Simulation summary

r2SCAN meta-GGA gives B3 magnesium telluride (-1% uniaxial deformation along [110]) a softest optical mode frequency at q = 0 (negative if unstable) of 239.1 cm^-1, an average κ$_{L}$ at 300 K of 18.31 W m-1 K-1 and a lattice thermal conductivity (κ$_{xx}$ + κ$_{yy}$ + κ$_{zz}$)/3 at 300 K with one isotope per element of 19.39 W m-1 K-1. GGA-PBEsol predicts that caesium silver bismuth bromide (space group Fm$\bar{3}$m, cubic) (6 GPa) has a softest optical mode frequency at q = 0 (negative if unstable) of -33.41 cm^-1. MACE-MPA-0 (machine-learned potential) predicts that Zr2VNiGe2 (space group P-4m2) has a softest optical mode frequency at q = 0 (negative if unstable) of 98.86 cm^-1. r2SCAN+D3(BJ)-ATM gives dimagnesium silicate (space group I$\bar{4}$2d, tetragonal) a softest optical mode frequency at q = 0 (negative if unstable) of 121.9 cm^-1, a relative permittivity ε$_{r}$ (electronic contribution, averaged over directions) of 2.671, a n$_{avg}$ (long-wavelength limit, mean over directions) of 1.634 and an optical anisotropy Δn (n$_{e}$ − n$_{o}$) of -0.013. As measured, Mg2SiO4 (forsterite) has a refractive index of 1.67 (at 589 nm, single value for birefringent crystal). As measured, Mg2SiO4 (forsterite, Pnma) has a size of the birefringence of 0.035 (at 589 nm, gamma minus alpha). r2SCAN+rVV10 gives WTaS3Se (space group P3m1) a softest optical mode frequency at q = 0 (negative if unstable) of 24.82 cm^-1. PET-OMAD-S (machine-learned potential) predicts that MgCuP (space group P63mc) (remark: doubtful: it relaxed to a cell whose proportions differ from the given one's by over 8%) has a softest optical mode frequency at q = 0 (negative if unstable) of 76.41 cm^-1. PET-OMAD-S (machine-learned potential) predicts that BeLi$_{2}$Cl$_{4}$ (space group I$\bar{4}$2m, tetragonal) has a softest optical mode frequency at q = 0 (negative if unstable) of 65.92 cm^-1. MACE-MPA-0 (machine-learned potential) gives RbAg$_{3}$Te$_{2}$ (space group P$\bar{3}$m1, trigonal) (remark: doubtful: it relaxed to a cell whose proportions differ from the given one's by over 8%) a softest optical mode frequency at q = 0 (negative if unstable) of 27.20 cm^-1. WC predicts that TaNi (space group P4/mmm, tetragonal) has a softest optical mode frequency at q = 0 (negative if unstable) of 180.1 cm^-1. r2SCAN meta-GGA predicts that In6NP2As3 (space group P3m1) (-1% biaxial strain in the (0001) plane) has a softest optical mode frequency at q = 0 (negative if unstable) of 28.90 cm^-1. GGA-PBEsol gives ordered Hf$_{0.5}$Ti$_{0.5}$O$_{2}$ (space group C2/m, monoclinic) a softest optical mode frequency at q = 0 (negative if unstable) of 35.37 cm^-1. AM05 gives Nb5Ni (space group P4/mmm) a softest optical mode frequency at q = 0 (negative if unstable) of 71.43 cm^-1. MACE-MPA-0 (machine-learned potential) gives MnGaGe (space group P4/nmm, tetragonal) (-1.6% uniaxial deformation along [100]) a softest optical mode frequency at q = 0 (negative if unstable) of 94.79 cm^-1. GGA-PBEsol predicts that In$_{3}$BP$_{4}$ (space group P$\bar{4}$m2, tetragonal) has a softest optical mode frequency at q = 0 (negative if unstable) of 47.48 cm^-1, an average κ$_{L}$ at 300 K of 8.059 W m-1 K-1, a lattice thermal conductivity κ$_{⊥}$ (normal to c) at 300 K of 8.608 W m-1 K-1 and a lattice thermal conductivity (κ$_{xx}$ + κ$_{yy}$ + κ$_{zz}$)/3 at 300 K with one isotope per element of 8.079 W m-1 K-1. r2SCAN+D3(BJ) predicts that GaSnSe$_{3}$ (space group P$\bar{3}$1m, trigonal) has a softest optical mode frequency at q = 0 (negative if unstable) of 38.71 cm^-1. GGA-PBEsol predicts that CdZnSn2Sb4 (space group I-4) has a softest optical mode frequency at q = 0 (negative if unstable) of 36.89 cm^-1. GGA-PBEsol predicts that MgAg$_{2}$SnS$_{4}$ (space group P$\bar{4}$2m, tetragonal) has a softest optical mode frequency at q = 0 (negative if unstable) of 21.96 cm^-1. HSE06 hybrid DFT gives Sr$_{4}$Mg$_{2}$BiAsSb$_{2}$ (space group Pm, monoclinic) (in the Ba$_{4}$Mg$_{2}$BiAsSb$_{2}$ lattice) a softest optical mode frequency at q = 0 (negative if unstable) of 30.92 cm^-1. PET-OMat-S (machine-learned potential) gives MnFe$_{2}$Si$_{3}$ (space group Cmmm, orthorhombic) (in the MnFe$_{2}$Ge$_{3}$ lattice) a softest optical mode frequency at q = 0 (negative if unstable) of 164.2 cm^-1. GGA-PBEsol predicts that ordered In$_{0.375}$Ga$_{0.625}$P$_{0.25}$As$_{0.75}$ (space group R3m, rhombohedral) (-0.8% (0001) biaxial strain) has a softest optical mode frequency at q = 0 (negative if unstable) of 25.65 cm^-1. MACE-MPA-0 (machine-learned potential) predicts that YRuO3 (space group Pnma) (+2.4% biaxial strain in the (010) plane) has a softest optical mode frequency at q = 0 (negative if unstable) of 69.25 cm^-1. PET-OMat-S (machine-learned potential) gives LaLiZn$_{2}$Al (space group Imm2, orthorhombic) a softest optical mode frequency at q = 0 (negative if unstable) of 52.13 cm^-1. GGA-PBEsol gives barium silver gold fluoride (BaAgAuF₆) (space group C2, no. 5) (+6.75% shear deformation between [001] and [010]) a softest optical mode frequency at q = 0 (negative if unstable) of 46.53 cm^-1. GGA-PBEsol predicts that FrK$_{2}$F$_{3}$ (space group P$\bar{3}$m1, trigonal) (+2.4% uniaxial deformation along [0001]) has a softest optical mode frequency at q = 0 (negative if unstable) of 48.33 cm^-1, a relative permittivity ε$_{r}$ (electronic contribution, averaged over directions) of 2.295, a n$_{avg}$ (long-wavelength limit, mean over directions) of 1.515 and an optical anisotropy Δn (n$_{e}$ − n$_{o}$) of -0.036.